Q: What does r2SCAN+rVV10 give for NbSe3 (niobium triselenide) (space group Cmcm)?
A: The volume of the conventional unit cell is 345.4 Å³, the number of atoms in the cell is 16 and the volume per atom is 21.59 Å³.